Calculated properties

r²SCAN gives Hf2Cu3Ga [R-3m, No. 166] an enthalpy of formation of -0.25 eV per atom.

r²SCAN+rVV10 predicts that palmierite-type barium orthophosphate has a mass density of 5.31 g/cm3, a decomposition energy ΔE_d (compound minus competing phases) of -163 meV per atom and an E_coh of 6.03 eV per atom. In experiments on it, the density is 5.25 g/cm³.

r²SCAN gives Eu3Cu2Zn2P4 [P-3m1, No. 164] an optical absorption per unit volume of a small spherical particle in water between 400 and 700 nm of 8.4 μm²/μm³ and an optical absorption per unit volume of a small spherical particle in water between 700 and 1350 nm of 3.4 μm²/μm³.

r²SCAN gives PbAmF7 [P21] a size of the spin moment per americium atom with spin-orbit interaction included of 5.11 Bohr magnetons.

HSE predicts that K3PmDy2O6 [C2/m, No. 12] (remark: 4f levels left out) has a calculated energy gap of 5.39 eV.

r²SCAN+U predicts that MnGeO4 [Cmmm] has a pressure derivative of the highest mode frequency of 5.3 cm-1/GPa, a γ_i of the highest-frequency mode of 1.60, a minimum mode Grüneisen parameter for frequencies at or above 50 cm-1 of -4.0 and a B of 248 GPa.

r²SCAN predicts that CeVOTe2 [C2/m, No. 12] has a nearest-neighbour V–O distance of 2.12 Å, a nearest-neighbour Ce–O distance of 2.32 Å and a nearest-neighbour V–Te distance of 2.71 Å.

r²SCAN predicts that KNaPaF6 [P-3] has a nearest-neighbour Pa–F distance of 2.24 Å, a nearest-neighbour Na–F distance of 2.26 Å and a nearest-neighbour K–F distance of 2.68 Å.